Calculated properties

MEAM (force field) predicts that CoCu2 (C2/m) has a cell volume of 140.5 Å³ and a number of atoms in the cell of 12.